Simulation summary

compound, space group, functional, unit cell volume [Å³], number of atoms in the cell, volume per atom [Å³]
Al2In2NP3, No. 8, r2SCAN+SOC, 319.3, 16, 19.95